First-principles data

Task: estimate the r²SCAN+rVV10 result for apatite-type Sr5V3O12F.
Answer: unit-cell volume 635.0 Å³, number of atoms in the cell 42 and volume per atom 15.12 Å³

Q: What does r²SCAN+rVV10 give for PbNi2Br6 in P-31m?
A: The unit-cell volume (Z = 1) is 249.9 Å³ and the volume per atom is 27.77 Å³.

Q: What does PBEsol give for tetragonal U3Si?
A: The unit-cell volume is 294.1 Å³ and the number of formula units Z is 4.

Q: What does LDA give for Na2BeGeSb2 in P3m1, No. 156?
A: The unit-cell volume is 146.5 Å³ and the number of atoms in the cell is 6.

Q: What does r²SCAN give for Ba2PbTiO6 in Fm-3m, No. 225?
A: The unit-cell volume (40 atoms) is 567.2 Å³.

Q: What does r²SCAN give for Y3Co in Pnma, No. 62?
A: The unit-cell volume (Z = 4) is 422.6 Å³ and the volume per atom is 26.41 Å³.

Task: estimate the r²SCAN result for K2NaFeO2 in Ibam, No. 72.
Answer: unit-cell volume (24 atoms) 429.6 Å³

Q: What does PBEsol give for LaRh3Si2 in P6/mmm, No. 191?
A: The unit-cell volume (Z = 1) is 97.72 Å³.